Formula  Symmetry  Method  Remark  Result
CuNiSnO4  Imma  r²SCAN+U  -  volume of the unit cell (Z = 4) 318.4 Å³; volume per atom 11.37 Å³
monoclinic Co2Mg2Si3  No. 12  PET-OMat-S (machine-learned potential)  -  conventional cell volume (Z = 2) 195.9 Å³; volume per atom 13.99 Å³
tetragonal BiZn4TeSBr  No. 119  rev-vdW-DF2  doubtful: it relaxed to a cell whose proportions differ from the given one's by over 8%  unit cell volume (Z = 2) 369.8 Å³
monoclinic AlGaYN3  No. 8  PBEsol  -  conventional cell volume 305.4 Å³; number of formula units Z 4
triclinic MoBaS3  No. 2  r2SCAN  -  volume of the conventional unit cell 1940 Å³; number of atoms in the cell 80
Hf2CrN3  Immm  HISS  doubtful  unit cell volume 134.1 Å³; number of atoms in the cell 12
Co3PdSi4  R3  r²SCAN+rVV10  -  unit cell volume (hexagonal axes) 271.2 Å³; number of atoms in the cell 24
monoclinic tetratitanium heptoxide  No. 12  r²SCAN+rVV10  -  unit cell volume 238.0 Å³; number of formula units Z 2
MnZn  P4/mmm  PBEsol  -  unit-cell volume (Z = 1) 25.41 Å³
HfSnO4  I41/a  LC-ωPBE  -  volume of the unit cell (24 atoms) 265.2 Å³
Sr4In2Au6Sn3Ge5  Fmm2  optPBE-vdW  -  cell volume 1966 Å³; number of formula units Z 4
hexagonal AlWZrC  No. 186  WC  -  unit cell volume (8 atoms) 118.6 Å³